Calculated properties

r2SCAN, against HSE06's band edges run on InGaS3 (indium gallium sulfide) (P-1, triclinic), hydrogen in an interstitial position finished: interstitial hydrogen's donor level below the conduction-band bottom = 0.56 eV, defect's acceptor level, above the valence-band top = 2.51 eV, defect's deepest level, from the nearer band edge = 0.56 eV